Calculated properties

Task: estimate the DFT (PBEsol) result for MnAuAg (I4mm).
Answer: formation energy 0.1 eV/atom

Q: What does HSE06 hybrid DFT give for Sr2CaLaIr (P4/mmm)?
A: The formation energy is -0.2 eV/atom.

Measurements on As2S3 (orpiment, P21/c) find a formation enthalpy of -96.2 kJ/mol (298.15 K).
Task: estimate the r2SCAN+rVV10 result for As2S3 (R3c) (NM calculation).
Answer: formation energy -0.1 eV/atom

Task: estimate the HSE06 hybrid DFT result for Rb2AuI (rubidium gold iodide) (Cmcm).
Answer: formation energy -0.9 eV/atom